[PET-OMAD-S (machine-learned potential)] trigonal PbMg2SSe2 (P-3m1): unit cell volume (Z = 1) = 131.2 Å³
[PBEsol] KI (Fm-3m): unit cell volume = 344.1 Å³, number of atoms in the cell = 8
[r2SCAN] tetragonal Ba3Sn2 (P4/mbm): cell volume = 432.0 Å³, number of atoms in the cell = 10
[PBEsol] InBSF4 (F-43m): conventional cell volume = 347.7 Å³, number of atoms in the cell = 28